Calculated properties

Within MACE-MPA-0 (machine-learned potential), CsKTl2O2 in Cm is found to have a conventional cell volume of 329.5 Å³, a number of formula units Z of 2 and a volume per atom of 27.46 Å³.

Nb2RuIrGe2 in Pmc2_1 was studied in r2SCAN meta-GGA, where its unit cell volume equals 186.2 Å³ and its number of formula units Z equals 2.

Within DFT (PBEsol), In3AlN2As2 in Pm is found to have a conventional cell volume (8 atoms) of 176.8 Å³ and a volume per atom of 22.10 Å³.

Within r2SCAN meta-GGA, Ca3Hf3Cd2C2 in P-4m2 is found to have a conventional cell volume (Z = 1) of 212.0 Å³.